Calculated properties

crystal & symmetry & case & functional & remark & result & experiment \\
\hline
La2GaGe & Fm-3m & - & mBEEF & - & cell volume per atom 26.0 Å³ per atom & - \\
Zn$_{5}$AuBa$_{2}$ & Cmcm & - & r²SCAN & - & interband contribution to ε$_{2}$ at 3 eV 8.2; interband contribution to ε$_{2}$ at 5 eV 4.5 & - \\
BaLa2Te4 & Fd-3m & - & HSE & - & highest zone-centre vibrational wavenumber from HSE06, excluding the LO shift 150 cm-1; HSE06 integrated intensity of the strongest infrared band 1031 km/mol per formula unit; volume-normalized sum of all IR mode intensities calculated with HSE06 4.25 km/mol per Å³; fraction of the total IR intensity in the strongest line (HSE06) 75 %; position of the strongest IR peak (HSE06) 101 cm-1 & - \\
Bi$_{3}$SbTe$_{6}$ & R3m & - & HSE & - & calculated minimum direct band gap 0.74 eV & - \\
β-ThCl$_{4}$(101) with a fcc Ag(110) overlayer & - & - & r2SCAN+rVV10 & - & shortest film–substrate distance 2.82 Å; interface dipole potential step ΔV -0.0710 eV & - \\
non-crystalline AsSbS (atomic ratio As:Sb:S = 29:35:36) & - & - & r²SCAN & a learned potential made the glass & ε(0) 22.298 & - \\
LaNiPtSb2 & P4/nmm & - & r²SCAN & - & nearest-neighbour bond length d(Ni–Sb) 2.49 Å; nearest-neighbour bond length d(Pt–Sb) 2.70 Å; nearest-neighbour bond length d(La–Pt) 3.38 Å & - \\
Rh$_{3}$GaNa$_{4}$S$_{8}$ & R$\bar{3}$m & - & r²SCAN & - & calculated electronic band gap 1.28 eV & - \\
ordered inverse spinel magnesium orthostannate & P4$_{1}$22 & - & r²SCAN & - & shear modulus G 75.1 GPa; Young modulus 192 GPa; transverse contraction ratio 0.28; volumetric mass density 4.76 g/cc; modulus of hydrostatic compression 147 GPa; A^U 0.48 & Mg2SnO4 (Fd-3m): density = 4.74 g/cm³ \\
GaCdAsS & R3m & - & r²SCAN & - & largest component of the Pockels tensor 3.04 pm/V; largest product of the cubed refractive index and the Pockels coefficient 66.6 pm/V; highest n³r normalized by the relative permittivity in the field direction 5.90 pm/V & - \\
PdPt2Bi4 & C2/m & - & r2SCAN+rVV10 & - & CIELAB lightness L* 85; redness (a*) 0.00; CIELAB b* 7; chroma (C*$_{ab}$) 7 & - \\
Al$_{4}$LiNa$_{11}$F$_{24}$ & R$\bar{3}$ & (01$\bar{1}$2) slab & r²SCAN & - & surface formation energy 0.59 J/m2 & - \\